DFT results

According to r²SCAN+rVV10, HgIn6Te4 [P-1] has a volume of the unit cell (Z = 1) of 334.7 Å³ and a volume per atom of 30.43 Å³.
According to DFT (PBEsol), orthorhombic Y$_{3}$Hf$_{3}$CoHg$_{2}$ [Amm2] has a volume of the unit cell of 407.7 Å³, a number of formula units Z of 2 and a volume per atom of 22.65 Å³.
At the r2SCAN meta-GGA level, monoclinic Co$_{2}$Hf$_{2}$NbN$_{5}$ [C2/m] shows a cell volume V (Z = 4) of 427.2 Å³.
According to r2SCAN meta-GGA, monoclinic La$_{2}$O$_{2}$(SeO$_{4}$) [C2/c] has a volume of the unit cell of 518.0 Å³, a number of atoms in the cell of 36 and a volume per atom of 14.39 Å³.
According to r2SCAN meta-GGA, tetragonal Ge$_{3}$Si$_{7}$ [I$\bar{4}$m2] has a cell volume (20 atoms) of 417.1 Å³.
According to DFT (PBE), Ir (iridium) has a cell volume (4 atoms) of 58.06 Å³ and a volume per atom of 14.52 Å³.
At the PET-OMat-S (machine-learned potential) level, trigonal Ti$_{3}$NbAl$_{2}$C$_{2}$ [P3m1] shows a unit-cell volume (Z = 1) of 113.6 Å³ and a volume per atom of 14.20 Å³.
According to DFT (PBE), Sc2GaN3 [Immm] has a unit cell volume of 132.3 Å³, a number of formula units Z of 2 and a volume per atom of 11.03 Å³.
According to rigid-ion Morse (force field), ilmenite-type zinc metasilicate [R$\bar{3}$] has a unit cell volume (hexagonal axes, 30 atoms) of 272.1 Å³.
At the PET-MAD-S 1.6 (machine-learned potential) level, monoclinic Ca$_{3}$La$_{3}$AsP$_{2}$S$_{3}$ [Cm] shows a unit cell volume (Z = 2) of 629.6 Å³.
At the DFT (PBE) level, orthorhombic Li$_{4}$BeO$_{3}$ [C222$_{1}$] shows a unit-cell volume (Z = 4) of 254.4 Å³.
At the PET-OMat-S (machine-learned potential) level, monoclinic Be$_{2}$Ge$_{2}$PBi$_{3}$ [C2] shows a unit-cell volume of 412.4 Å³ and a number of atoms in the cell of 16.
According to r²SCAN+D4, D024 HfPd$_{3}$ has a conventional cell volume of 250.9 Å³ and a number of formula units Z of 4.
According to rigid-ion Morse (force field), SrCaTi2O6 [I-42m] has a volume of the unit cell of 234.1 Å³ and a number of atoms in the cell of 20.
At the PBE+U level, triclinic Mn$_{2}$SbVO$_{6}$ [P$\bar{1}$] shows a unit cell volume of 286.8 Å³, a number of formula units Z of 2 and a volume per atom of 14.34 Å³.
At the r2SCAN meta-GGA level, monoclinic Li$_{2}$NbH$_{7}$ [P2$_{1}$/m] shows a conventional cell volume (Z = 2) of 163.6 Å³.
According to r²SCAN+U+rVV10, orthorhombic HgVCl$_{3}$ [Cmcm] has a cell volume V (20 atoms) of 520.4 Å³ and a volume per atom of 26.02 Å³.
At the DFT (PBEsol) level, ZrV5 [Cmmm] shows a unit cell volume of 172.8 Å³, a number of atoms in the cell of 12 and a volume per atom of 14.40 Å³.
At the SevenNet-l3i5 (machine-learned potential) level, orthorhombic In$_{4}$CO$_{4}$ [Cmc2$_{1}$] shows a unit cell volume of 689.0 Å³, a number of atoms in the cell of 36 and a volume per atom of 19.14 Å³.
According to r2SCAN meta-GGA, triclinic Cu$_{2}$InAlSe$_{3}$S [P1] has a unit cell volume of 177.4 Å³ and a number of atoms in the cell of 8.
According to HSE06 hybrid DFT, orthorhombic Be$_{2}$AlPN$_{4}$ [Pmn2$_{1}$] has a volume of the unit cell of 133.3 Å³ and a number of formula units Z of 2.
At the r²SCAN+rVV10 level, orthorhombic BaCaCuTe$_{3}$ [Cmcm] shows a unit cell volume (Z = 4) of 749.0 Å³.
At the PET-OMAD-S (machine-learned potential) level, monoclinic CdBe$_{2}$Se$_{2}$S [Cc] shows a volume of the unit cell of 454.1 Å³ and a number of formula units Z of 4.
According to MS0, bcc tin has a volume of the unit cell of 51.45 Å³ and a number of atoms in the cell of 2.